First-principles data

* rock-salt MgSe in Fm-3m: r2SCAN meta-GGA energy above the convex hull 11 meV atom⁻¹, cohesive energy of the solid 3.58 eV per atom, mass per unit volume 4.18 g/cm³; vs experimental value: density = 4.27 g/cm³ (halite type); MgSe (phase not stated): cohesive energy = 662 kJ/mol, or 3.43 eV per atom (heats of formation)
* orthorhombic Mg5Rb2Sb4 in Cmcm: r²SCAN+rVV10 energy above the convex hull 0.0 meV atom⁻¹, cohesive energy of the solid 2.65 eV per atom, mass per unit volume 3.88 g/cm³, formation energy with SOC -0.656 eV per atom
* monoclinic Bi3Mg2Sr2 in C2/m: r²SCAN+rVV10 energy above the convex hull 14 meV atom⁻¹, cohesive energy of the solid 2.98 eV per atom, mass per unit volume 6.16 g/cm³, formation energy with SOC -0.795 eV per atom
* laurionite-type SrOHI: r2SCAN meta-GGA energy above the convex hull 0.0 meV atom⁻¹, cohesive energy of the solid 4.10 eV per atom, mass per unit volume 4.30 g/cm³, formation energy with SOC -2.033 eV per atom
* orthorhombic BaNO3Cl in Pnma: r2SCAN meta-GGA energy above the convex hull 3 meV atom⁻¹, cohesive energy of the solid 4.40 eV per atom, mass per unit volume 3.94 g/cm³; vs experimental value: density = 4.64 g/cm³ (X-ray density, X-ray diffraction)
* monoclinic TaU3C4 in P2/c: r2SCAN meta-GGA energy above the convex hull 22 meV atom⁻¹, cohesive energy of the solid 7.26 eV per atom, mass per unit volume 13.86 g/cm³, formation energy with SOC -0.472 eV per atom
* tetragonal RuCu2GdSr2O8 in P4/mmm: r²SCAN+U energy above the convex hull 28 meV atom⁻¹, mass per unit volume 6.68 g/cm³
* tetragonal ZnTl2RbBr5 in I4/mcm: r²SCAN+rVV10 energy above the convex hull 0.0 meV atom⁻¹, cohesive energy of the solid 2.87 eV per atom, mass per unit volume 5.61 g/cm³, formation energy with SOC -1.204 eV per atom
* AgMnSnS4 in Imma: r2SCAN meta-GGA energy above the convex hull 0.0 meV atom⁻¹, cohesive energy of the solid 3.61 eV per atom, mass per unit volume 4.63 g/cm³, formation energy with SOC -0.582 eV per atom
* cubic FeRb3F6 in Fm-3m: r²SCAN+U energy above the convex hull 18 meV atom⁻¹, mass per unit volume 3.76 g/cm³
* monoclinic Ba4As2IBr in P2/m: r²SCAN+rVV10 energy above the convex hull 7 meV atom⁻¹, cohesive energy of the solid 4.06 eV per atom, mass per unit volume 4.73 g/cm³, formation energy with SOC -1.814 eV per atom
* monoclinic GdPb2SbO6 in C2/m: r2SCAN meta-GGA energy above the convex hull 40 meV atom⁻¹, cohesive energy of the solid 4.94 eV per atom, mass per unit volume 8.95 g/cm³, formation energy with SOC -1.946 eV per atom